{"compound": "Rb6H4Se", "space_group": "Cmcm, orthorhombic", "method": "r²SCAN+rVV10", "ΔE_hull [meV per atom]": 30, "cohesive energy (E_coh) [eV atom⁻¹]": 2.07, "D_calc [g/cm3]": 3.01}
{"compound": "AuMgBa3", "space_group": "C2/m, monoclinic", "method": "r²SCAN", "ΔE_hull [meV per atom]": 67, "cohesive energy (E_coh) [eV atom⁻¹]": 2.56, "D_calc [g/cm3]": 4.67, "ΔH_f (incl. SOC) [eV atom⁻¹]": -0.306}